Calculated properties

Compound	Space group	Method	Energy above hull [meV/atom]	Cohesive energy [eV/atom]	Density [g/cm³]	Formation energy with spin-orbit coupling [eV/atom]
monoclinic Cr3TlSe5	C2/m, monoclinic	r2SCAN	0.0	3.61	6.24	-0.790
monoclinic NpY2Li3S6	C2/m, monoclinic	r2SCAN	13	4.97	4.16	-2.028